Within r²SCAN+rVV10 with the gap of HSE06, with independent particles, CuIn3Sb2Te2 (P-4m2) is found to have a film extinction coefficient at 365 nm of 1.47 and a refractive index n of the film at 365 nm of 3.45.
Within r²SCAN+U with the gap of HSE06, with independent particles, delafossite CuRhO2 (R-3m) is found to have a film extinction coefficient at 365 nm of 0.55 and a refractive index n of the film at 365 nm of 3.48.